DFT results

When Co7Al6 [I4/mmm] is calculated with PBEsol, the density is 6.53 g/cm³, the energy above competing phases is 32 meV/atom and the states at Fermi level is 0.45 per eV per atom.